r2SCAN+rVV10 gives triclinic C15H17N3O2S (P-1, #2) an energy above the convex hull of 244 meV atom⁻¹, an atomization energy per atom of 4.79 eV/atom and a mass density of 1.45 g/cm³.
r2SCAN+U predicts that monoclinic V2Zn3Si4O14 (C2/c, #15) has an energy above the convex hull of 90 meV atom⁻¹ and a mass density of 4.08 g/cm³.
r2SCAN+rVV10 predicts that trigonal Cd2RbCs3Cl8 (P-3m1, #164) has an energy above the convex hull of 97 meV atom⁻¹, an atomization energy per atom of 3.07 eV/atom and a mass density of 3.26 g/cm³.
r2SCAN+rVV10 gives monoclinic Ac2CeTl3Se6 (C2/m, #12) an energy above the convex hull of 23 meV atom⁻¹, an atomization energy per atom of 4.56 eV/atom and a mass density of 7.08 g/cm³.
r²SCAN predicts that TlGd2CuS4 (Cmcm) has an energy above the convex hull of 0.0 meV atom⁻¹, an atomization energy per atom of 4.89 eV/atom, a mass density of 6.27 g/cm³ and a formation energy with SOC of -1.637 eV/atom.
r2SCAN+U predicts that Rb2AcNp2O7 (P21) has an energy above the convex hull of 11 meV atom⁻¹ and a mass density of 7.45 g/cm³.
r²SCAN gives RaNiH6 (R-3m) an energy above the convex hull of 0.0 meV atom⁻¹, an atomization energy per atom of 2.83 eV/atom, a mass density of 5.09 g/cm³ and a formation energy with SOC of -0.316 eV/atom.
r2SCAN+U gives T′-phase CuPr2O4 (remark: 4f levels left out) an energy above the convex hull of 0.0 meV atom⁻¹, a mass density of 6.91 g/cm³ and a M_tot (excl. 4f) of 0.00 μB per formula unit.
r2SCAN+U gives SrVO3 (I4/mcm) an energy above the convex hull of 0.0 meV atom⁻¹ and a mass density of 5.39 g/cm³.
r2SCAN+rVV10 gives triclinic C20H28N6O6 (P-1, #2) an energy above the convex hull of 157 meV atom⁻¹, an atomization energy per atom of 4.73 eV/atom and a mass density of 1.47 g/cm³.
r²SCAN predicts that monoclinic Pu3CsF10 (Cm, #8) has an energy above the convex hull of 34 meV atom⁻¹, an atomization energy per atom of 5.35 eV/atom, a mass density of 7.71 g/cm³ and a formation energy with SOC of -3.953 eV/atom.
r²SCAN predicts that monoclinic HfCoNaS3 (P21/m, #11) has an energy above the convex hull of 30 meV atom⁻¹, an atomization energy per atom of 4.87 eV/atom, a mass density of 5.04 g/cm³ and a formation energy with SOC of -1.365 eV/atom.